DFT results

Formula	Space group	Case	Theory	Remark	Result
Ag3Sc3TiS8	R-3m	-	r2SCAN with spin–orbit coupling	The undoped crystal's own electrons and holes change the coefficient by 10 μV/K or more up to 10¹⁹ per cm³ at 900 K, and the second set's often at heavier doping and lower temperature too. Those values hang on the gap, and on giving electrons and holes the same relaxation time. r2SCAN usually makes a gap too narrow. HSE06 gives these bands a gap of 1.61 eV	thermoelectric power of the undoped crystal parallel to the a axis at 600 K 383 uV/K; thermoelectric power of the undoped crystal parallel to the a axis at 900 K 301 uV/K; intrinsic Seebeck coefficient along the c axis at 600 K 735 uV/K; intrinsic Seebeck coefficient along the c axis at 900 K 546 uV/K
ThCo2As2	P4/nmm	-	r²SCAN	-	net magnetic moment μ 0.0 μB per atom
C8H12Cl6N6O2Sn	P-1, no. 2	-	HSE06	-	theoretical bandgap 4.0 eV
K2Tl3GaBr6	C2/m	-	r2SCAN+rVV10 shifted to the HSE06 gap	-	RI (long-wavelength limit) 2.03; electronic part of the relative permittivity (ε_el) 4.13; refractive index at a wavelength of 589 nm 2.13; birefringence in the long-wavelength limit 0.017; refractive-index anisotropy at 589 nm 0.018; Abbe number 13
CuAu-I ordered As2GaIn	-	silicon-zinc pair (Si_Ga–Zn_Ga), chemically ordered alloy	HSE06	-	pairing energy (positive = bound) for (Si_Ga–Zn_Ga)^{0} from Si_Ga^{+1} + Zn_Ga^{-1} 0.30 eV
NaNb2O8P	P2_12_12_1, no. 19	-	r2SCAN shifted to the HSE06 gap	-	RI (long-wavelength limit) 1.95; electronic part of the relative permittivity (ε_el) 3.80; refractive index at a wavelength of 589 nm 2.01; birefringence in the long-wavelength limit 0.085; refractive-index anisotropy at 589 nm 0.098; Abbe number 22
As2Pt	Pa-3, no. 205	phosphorus incorporated on the arsenic sublattice, defect formation energy minimized over growth conditions	r2SCAN with HSE06 band edges	-	defect formation enthalpy with the Fermi energy at midgap 0.17 eV
a-HfO2–crystalline Ta3WN4 interface, with 4.5 O/nm² at the interface	-	-	r²SCAN	a learned potential made the glass	work function of the metal surface exposed by separating the interface 6.320 eV
B4Nb3Ti	Cm, no. 8	-	optB86b-vdW	doubtful: it includes the strain energy of another functional's geometry	formation energy per atom -0.8 eV per atom
AlAs4GaInSc	Pm, no. 6	0.5 GPa	r²SCAN	-	electron band mass 0.13 m_0
Co5FePt12	Cmmm, no. 65	-	r²SCAN	-	net magnetic moment μ 1.0 μB per atom
O4TaV	Pmn2_1, no. 31	fixed TaNbO4 cell	PBEsol	-	theoretical bandgap 0.0 eV
Cd4ZnS5	I-4m2	-	TASK	-	electron band mass 0.22 m_0
Ac2As2N2U	C2/m, no. 12	-	r²SCAN	-	U–N nearest-neighbor distance 1.91 Å; Ac–N nearest-neighbor distance 2.63 Å; U–As nearest-neighbor distance 2.92 Å
AlRh2Zn	P4/mmm, no. 123	-	r²SCAN	-	density of states at the Fermi level 0.26 per eV per atom
wurtzite AlN	-	titanium incorporated on the aluminum sublattice	DD-RSH-CAM	-	zero-phonon line (ZPL) for hole capture at q = 0 3.63 eV; relaxation energy for hole capture in charge state 0 0.93 eV; avg. phonon energy (h⁺ capture at q = 0) 89 meV; lower limit of the Huang-Rhys parameter for hole capture at q = 0 10.4